Simulation summary

* Ti3V2Hf3 (Immm): PBEsol volume of the conventional unit cell 277.3 Å³, number of formula units Z 2
* TaNiPt (C2/m): PBEsol volume of the conventional unit cell (24 atoms) 348.1 Å³
* TaPt<sub>4</sub> (I4/m): PET-MAD-S 1.6 (machine-learned potential) volume of the conventional unit cell (Z = 2) 156.5 Å³
* LiYbTe<sub>2</sub> (Imma): r²SCAN volume of the conventional unit cell (Z = 8) 884.3 Å³
* BaFe<sub>3</sub>O<sub>4</sub> (Cmmm): PET-OMat-S (machine-learned potential) (remark: doubtful: it relaxed to a cell whose proportions differ from the given one's by over 8%) volume of the conventional unit cell (16 atoms) 261.1 Å³
* rock-salt hafnium(IV) carbide (Fm-3m): r²SCAN volume of the conventional unit cell 99.94 Å³, number of formula units Z 4
* ZrTaC (R3m): SevenNet-l3i5 (machine-learned potential) volume of the conventional unit cell (hexagonal axes, Z = 3) 141.0 Å³
* C54-titanium disilicide: PBEsol volume of the conventional unit cell 331.1 Å³, number of formula units Z 8, volume per atom 13.80 Å³